DFT results

When Zr$_2$Nb$_2$Cr$_6$CoNi in P2/m, #10 is calculated with HSE06, the volume of the unit cell is 165.6 Å³, the number of formula units Z is 1 and the volume per atom is 13.80 Å³.

We ran PBEsol on SnSi$_9$ in R3m, #160 and found that its volume of the unit cell (hexagonal axes, 30 atoms) is 638.2 Å³.

When MnCrN2 in I-42d is calculated with r2SCAN, the volume of the unit cell is 176.8 Å³, the number of atoms in the cell is 16 and the volume per atom is 11.05 Å³.

When SnGeO$_4$ in P2, #3 is calculated with r2SCAN, the volume of the unit cell is 262.0 Å³ and the number of atoms in the cell is 18.

We ran BEEF-vdW on NaCl$_2$ in C2/m, #12 and found that its volume of the unit cell is 324.4 Å³, its number of formula units Z is 4 and its volume per atom is 27.03 Å³.

We ran r2SCAN on zinc-blende GaN in F-43m and found that its volume of the unit cell is 91.50 Å³, its number of atoms in the cell is 8 and its volume per atom is 11.44 Å³.

When Ru$_6$Ta$_3$Mo$_3$Ni$_4$ in Fmm2, #42 is calculated with PBEsol, the volume of the unit cell is 882.6 Å³ and the number of formula units Z is 4.

When beta-TeI in C2/m, #12 is calculated with PET-MAD-S 1.6+D3(BJ) (machine-learned potential), the volume of the unit cell is 617.3 Å³, the number of formula units Z is 8 and the volume per atom is 38.58 Å³.

We ran LDA on B1 LiF and found that its volume of the unit cell (Z = 4) is 59.85 Å³.

When Li$_{29}$MgZnO(CN$_2$)$_{15}$(NH$_2$) in Cm, #8 is calculated with r2SCAN+rVV10, the volume of the unit cell (Z = 2) is 1869 Å³.

When BaCaTc$_2$O$_6$ in Pmc2$_1$, #26 is calculated with r2SCAN, the volume of the unit cell is 249.6 Å³, the number of atoms in the cell is 20 and the volume per atom is 12.48 Å³.

When Ag2Sb in P4/nmm is calculated with PBEsol, the volume of the unit cell (6 atoms) is 121.3 Å³ and the volume per atom is 20.21 Å³.

When Tl3Mn2SnBr9 in P-3m1 is calculated with r2SCAN+U+rVV10, the volume of the unit cell is 484.2 Å³ and the number of atoms in the cell is 15.

We ran PBEsol on HfGeO$_4$ in P$\bar{4}$m2, #115 and found that its volume of the unit cell (6 atoms) is 62.29 Å³.

We ran r2SCAN on Ag$_3$CuIn$_8$ in C222, #21 and found that its volume of the unit cell is 520.4 Å³ and its number of atoms in the cell is 24.

We ran optB88-vdW on MnTe in F$\bar{4}$3m, #216 (remark: not the ground state) and found that its volume of the unit cell (8 atoms) is 253.1 Å³.

When ZrNb3C3 in R3m is calculated with PBEsol, the volume of the unit cell (hexagonal axes, Z = 3) is 266.9 Å³.

We ran r2SCAN on Sr$_3$Mo$_4$O$_{12}$ in Im$\bar{3}$m, #229 and found that its volume of the unit cell (38 atoms) is 486.0 Å³ and its volume per atom is 12.79 Å³.

When Fe$_8$RhS$_8$ in Fmmm, #69 is calculated with r2SCAN, the volume of the unit cell (68 atoms) is 1123 Å³.

When Sn$_5$SiGe$_6$ in P3m1, #156 is calculated with PBEsol, the volume of the unit cell (Z = 1) is 327.7 Å³.

We ran r2SCAN+D3(BJ) on TiZr2Se3S3 in P1 and found that its volume of the unit cell is 207.5 Å³ and its number of atoms in the cell is 9.

We ran vdW-DF-C09 on VSnS2Se2 in P2/m and found that its volume of the unit cell is 128.5 Å³ and its number of atoms in the cell is 6.

When Y$_2$Fe$_3$Si in P6$_3$/mmc, #194 is calculated with r2SCAN (remark: doubtful), the volume of the unit cell is 202.3 Å³ and the number of atoms in the cell is 12.

When Hf2Os4SnSi in P4/mmm is calculated with r2SCAN, the volume of the unit cell (8 atoms) is 126.2 Å³.

We ran SevenNet-l3i5+D3(BJ) (machine-learned potential) on Ga3AlN4 in Cm and found that its volume of the unit cell is 179.4 Å³ and its number of atoms in the cell is 16.

When InAl$_3$P$_4$ in P$\bar{4}$m2, #115 is calculated with SCAN+rVV10, the volume of the unit cell is 172.0 Å³ and the number of formula units Z is 1.

When hexagonal perovskite RbNiCl$_3$ is calculated with SevenNet-l3i5 (machine-learned potential), the volume of the unit cell (10 atoms) is 258.2 Å³ and the volume per atom is 25.82 Å³.

When TaW$_2$Al$_5$ in P4/mmm, #123 is calculated with TPSS, the volume of the unit cell is 123.7 Å³ and the number of formula units Z is 1.

When MgMnMo$_2$O$_8$ in P2, #3 is calculated with HSE06, the volume of the unit cell (12 atoms) is 133.9 Å³.

We ran OFR2 on MoTa$_3$Nb$_2$C$_3$ in P3m1, #156 and found that its volume of the unit cell is 122.1 Å³ and its number of formula units Z is 1.

When Ag$_2$GaBSe$_4$ in Ama2, #40 is calculated with SevenNet-0 (machine-learned potential), the volume of the unit cell is 727.9 Å³ and the number of formula units Z is 4.

When ScTiAu6 in Pmm2 is calculated with r2SCAN, the volume of the unit cell is 139.3 Å³ and the number of formula units Z is 1.